Calculations on electrons in the conduction band of TaLi2O3 (space group C2/m) with r2SCAN + spin-orbit coupling (remark: The undoped crystal's own electrons and holes change the coefficient by 10 μV/K or more up to 10¹⁸ per cm³ at 600 K and up to 10²⁰ at 900 K, and the second set's often at heavier doping and lower temperature too. Those values hang on the gap, and on giving electrons and holes the same relaxation time. r2SCAN usually makes a gap too narrow. HSE06 gives these bands a gap of 1.46 eV) yield a maximum PF/τ at 300 K of 11 ×10¹⁰ W/(m K² s), a maximum PF/τ at 600 K of 22 ×10¹⁰ W/(m K² s) and a maximum PF/τ at 900 K of 28 ×10¹⁰ W/(m K² s).
With HSE06 + spin-orbit coupling, we obtain for electrons in the conduction band of Zr3GeO8 (space group I-42m) a maximum PF/τ at 300 K of 22 ×10¹⁰ W/(m K² s), a maximum PF/τ at 600 K of 46 ×10¹⁰ W/(m K² s) and a maximum PF/τ at 900 K of 53 ×10¹⁰ W/(m K² s).
Calculations on electrons in the conduction band of K2PdCl4 (potassium tetrachloropalladate(II)) (space group P4/mmm) with HSE06 + spin-orbit coupling yield a maximum PF/τ at 300 K of 8.0 ×10¹⁰ W/(m K² s), a maximum PF/τ at 600 K of 21 ×10¹⁰ W/(m K² s) and a maximum PF/τ at 900 K of 29 ×10¹⁰ W/(m K² s).
With HSE06 + spin-orbit coupling, we obtain for electrons in K2NaAlF6 (space group Fm-3m) a maximum PF/τ at 300 K of 3.1 ×10¹⁰ W/(m K² s), a maximum PF/τ at 600 K of 8.6 ×10¹⁰ W/(m K² s) and a maximum PF/τ at 900 K of 16 ×10¹⁰ W/(m K² s).
Calculations on electrons in the conduction band of AlAgSeS (space group I2_12_12_1) with HSE06 + spin-orbit coupling yield a maximum PF/τ at 300 K of 1.9 ×10¹⁰ W/(m K² s), a maximum PF/τ at 600 K of 5.1 ×10¹⁰ W/(m K² s) and a maximum PF/τ at 900 K of 9.1 ×10¹⁰ W/(m K² s).
With r2SCAN + spin-orbit coupling, we obtain for p-type conduction in RuP3 (space group P-1) (remark: The undoped crystal's own electrons and holes change the coefficient by 10 μV/K or more up to 10¹⁸ per cm³ at 900 K, and the second set's often at heavier doping and lower temperature too. Those values hang on the gap, and on giving electrons and holes the same relaxation time. r2SCAN usually makes a gap too narrow. HSE06 gives these bands a gap of 1.91 eV) a maximum PF/τ at 300 K of 9.9 ×10¹⁰ W/(m K² s), a maximum PF/τ at 600 K of 20 ×10¹⁰ W/(m K² s) and a maximum PF/τ at 900 K of 27 ×10¹⁰ W/(m K² s).
Calculations on p-type conduction in GaHgSbTe (space group R3m) with r2SCAN + spin-orbit coupling (remark: The undoped crystal's own electrons and holes change the coefficient by 10 μV/K or more up to 10¹⁸ per cm³ at 300 K, up to 10¹⁹ at 600 K and up to 10²⁰ at 900 K, and the second set's often at heavier doping and lower temperature too. Those values, of which some even have their sign reversed, hang on the gap, and on giving electrons and holes the same relaxation time. r2SCAN can close a real gap. HSE06 gives these bands a gap of 0.01 eV) yield a maximum S²σ/τ at 300 K for abs(S) ≥ 100 μV/K of 3.0 ×10¹⁰ W/(m K² s) and a maximum S²σ/τ at 600 K for abs(S) ≥ 100 μV/K of 12 ×10¹⁰ W/(m K² s).
Calculations on p-type conduction in SnZn2GeN4 (space group I-4) with r2SCAN + spin-orbit coupling (remark: The undoped crystal's own electrons and holes change the coefficient by 10 μV/K or more up to 10¹⁸ per cm³ at 900 K, and the second set's often at heavier doping and lower temperature too. Those values hang on the gap, and on giving electrons and holes the same relaxation time. r2SCAN usually makes a gap too narrow. HSE06 gives these bands a gap of 2.03 eV) yield a maximum PF/τ at 300 K of 26 ×10¹⁰ W/(m K² s), a maximum PF/τ at 600 K of 65 ×10¹⁰ W/(m K² s) and a maximum PF/τ at 900 K of 96 ×10¹⁰ W/(m K² s).
Calculations on electrons in the conduction band of Al2SnO7B2 (space group R32) with HSE06 + spin-orbit coupling yield a maximum PF/τ at 300 K of 16 ×10¹⁰ W/(m K² s), a maximum PF/τ at 600 K of 26 ×10¹⁰ W/(m K² s) and a maximum PF/τ at 900 K of 27 ×10¹⁰ W/(m K² s).
With HSE, we obtain for p-type conduction in HoLiS2 (space group R-3m) a maximum PF/τ at 300 K of 10 ×10¹⁰ W/(m K² s), a maximum PF/τ at 600 K of 33 ×10¹⁰ W/(m K² s) and a maximum PF/τ at 900 K of 60 ×10¹⁰ W/(m K² s).
Calculations on electrons in the conduction band of Ca2SeS (space group P4/nmm) with HSE06 + spin-orbit coupling yield a maximum PF/τ at 300 K of 10 ×10¹⁰ W/(m K² s), a maximum PF/τ at 600 K of 29 ×10¹⁰ W/(m K² s) and a maximum PF/τ at 900 K of 52 ×10¹⁰ W/(m K² s).
Calculations on p-type conduction in Ag2GeO3 (silver metagermanate) (space group Cmc2_1) with HSE06 + spin-orbit coupling yield a maximum S²σ/τ at 300 K for abs(S) ≥ 100 μV/K of 8.4 ×10¹⁰ W/(m K² s).
With r2SCAN + spin-orbit coupling, we obtain for p-type conduction in In2Ca3As4 (space group Pnnm) (remark: The undoped crystal's own electrons and holes change the coefficient by 10 μV/K or more up to 10¹⁸ per cm³ at 900 K, and the second set's often at heavier doping and lower temperature too. Those values hang on the gap, and on giving electrons and holes the same relaxation time. r2SCAN usually makes a gap too narrow. HSE06 gives these bands a gap of 0.82 eV) a maximum S²σ/τ at 300 K for abs(S) ≥ 100 μV/K of 2.3 ×10¹⁰ W/(m K² s), a maximum S²σ/τ at 600 K for abs(S) ≥ 100 μV/K of 7.6 ×10¹⁰ W/(m K² s) and a maximum S²σ/τ at 900 K for abs(S) ≥ 100 μV/K of 18 ×10¹⁰ W/(m K² s).
With HSE06 + spin-orbit coupling, we obtain for p-type conduction in Bi3Sr5F (space group I4/mcm) a maximum S²σ/τ at 600 K for abs(S) ≥ 100 μV/K of 6.4 ×10¹⁰ W/(m K² s).
Calculations on electrons in the conduction band of TiLa2O5 (space group Pnma) with r2SCAN + spin-orbit coupling yield a maximum PF/τ at 300 K of 9.1 ×10¹⁰ W/(m K² s), a maximum PF/τ at 600 K of 15 ×10¹⁰ W/(m K² s) and a maximum PF/τ at 900 K of 20 ×10¹⁰ W/(m K² s).
With HSE06 + spin-orbit coupling, we obtain for electrons in the conduction band of IrSnCuS4 (space group Imma) a maximum S²σ/τ at 600 K for abs(S) ≥ 100 μV/K of 8.9 ×10¹⁰ W/(m K² s) and a maximum S²σ/τ at 900 K for abs(S) ≥ 100 μV/K of 20 ×10¹⁰ W/(m K² s).
Calculations on electrons in Mg2SnSiAs4 (space group I-4) with HSE06 + spin-orbit coupling yield a maximum PF/τ at 300 K of 12 ×10¹⁰ W/(m K² s), a maximum PF/τ at 600 K of 42 ×10¹⁰ W/(m K² s) and a maximum PF/τ at 900 K of 74 ×10¹⁰ W/(m K² s).
Calculations on electrons in NdPdAs (space group P63/mmc) with r2SCAN + spin-orbit coupling (remark: The undoped crystal's own electrons and holes change the coefficient by 10 μV/K or more up to 10²¹ per cm³ at 300 K, up to 10²¹ at 600 K and up to 10²¹ at 900 K, and the second set's often at heavier doping and lower temperature too. Those values hang on the overlap, and on giving electrons and holes the same relaxation time. r2SCAN can close a real gap. In the DFT code and without spin-orbit coupling, HSE06 gives these bands no gap) yield a maximum PF/τ at 300 K of 2.9 ×10¹⁰ W/(m K² s), a maximum PF/τ at 600 K of 10 ×10¹⁰ W/(m K² s) and a maximum PF/τ at 900 K of 15 ×10¹⁰ W/(m K² s).
Calculations on p-type conduction in In2AuAgO4 (space group P-6m2) with HSE06 + spin-orbit coupling yield a maximum PF/τ at 300 K of 40 ×10¹⁰ W/(m K² s), a maximum PF/τ at 600 K of 64 ×10¹⁰ W/(m K² s) and a maximum PF/τ at 900 K of 78 ×10¹⁰ W/(m K² s).
Calculations on electrons in the conduction band of 4H-zinc sulfide with HSE06 + spin-orbit coupling yield a maximum PF/τ at 300 K of 1.8 ×10¹⁰ W/(m K² s), a maximum PF/τ at 600 K of 5.0 ×10¹⁰ W/(m K² s) and a maximum PF/τ at 900 K of 9.1 ×10¹⁰ W/(m K² s).
Calculations on p-type conduction in TeS2O8 (space group C2/m) with r2SCAN + spin-orbit coupling (remark: The holes are so heavy that they may hop rather than move in bands, which the calculation assumes) yield a maximum PF/τ at 300 K of 15 ×10¹⁰ W/(m K² s), a maximum PF/τ at 600 K of 11 ×10¹⁰ W/(m K² s) and a maximum PF/τ at 900 K of 8.7 ×10¹⁰ W/(m K² s).
Calculations on electrons in WNiP2 (space group P63/mmc) with r2SCAN + spin-orbit coupling (remark: The undoped crystal's own electrons and holes change the coefficient by 10 μV/K or more up to 10²¹ per cm³ at 300 K, up to 10²¹ at 600 K and up to 10²¹ at 900 K, and the second set's often at heavier doping and lower temperature too. Those values hang on the overlap, and on giving electrons and holes the same relaxation time. r2SCAN can close a real gap. HSE06 gives these bands no gap) yield a maximum PF/τ at 900 K of 2.7 ×10¹⁰ W/(m K² s).
Calculations on electrons in the conduction band of Cd2Ta2O7 (cadmium pyrotantalate) (space group Fd-3m) with HSE06 + spin-orbit coupling yield a maximum PF/τ at 300 K of 2.4 ×10¹⁰ W/(m K² s), a maximum PF/τ at 600 K of 6.7 ×10¹⁰ W/(m K² s) and a maximum PF/τ at 900 K of 12 ×10¹⁰ W/(m K² s).
Calculations on electrons in the conduction band of Bi2Mg2Sr (space group P-3m1) with r2SCAN + spin-orbit coupling (remark: The undoped crystal's own electrons and holes change the coefficient by 10 μV/K or more up to 10¹⁸ per cm³ at 600 K and up to 10¹⁹ at 900 K, and the second set's often at heavier doping and lower temperature too. Those values hang on the gap, and on giving electrons and holes the same relaxation time. r2SCAN usually makes a gap too narrow. HSE06 gives these bands a gap of 0.50 eV) yield a maximum PF/τ at 300 K of 18 ×10¹⁰ W/(m K² s), a maximum PF/τ at 600 K of 49 ×10¹⁰ W/(m K² s) and a maximum PF/τ at 900 K of 83 ×10¹⁰ W/(m K² s).